First-principles data

MnO2 (space group I4/m) / r2SCAN+U / mass per unit volume 4.27 g/cm3 / E<sub>compound</sub> − E<sub>competing</sub> phases 8 meV per atom; vs experiment: density = 4230 kg/m³, or 4.23 g/cm³ (cryptomelane, α)
YLaCsCl<sub>7</sub> (space group Cmcm) / r2SCAN+rVV10 / mass per unit volume 3.54 g/cm3 / E<sub>coh</sub> 4.53 eV/atom
wurtzite ZnS (space group P63mc), +2.25% biaxial strain in the (0001) plane / DFT (PBEsol) / theoretical band gap E<sub>g</sub> 2.0 eV; vs experiment: unstrained ZnS (2H, P63mc): band gap = 3.91 eV (2 K, gap at Gamma)
GaPt<sub>3</sub> (space group P4/mbm) / DFT (r2SCAN) / mass per unit volume 18.07 g/cm3 / E<sub>compound</sub> − E<sub>competing</sub> phases -36 meV per atom / electronic density of states at the Fermi level N(E<sub>F</sub>) 0.57 per eV per atom